| crystal | symmetry | method | result |
|---|---|---|---|
| Li4FeSi2O7 | Cc | r2SCAN+U | Vzz(Fe) 16.7 ×10²¹ V/m²; EFG asymmetry (Fe) 0.79 |
| Ca3Ga2As4 | Pnnm | DFT-HSE06 | calculated bandgap energy 0.84 eV |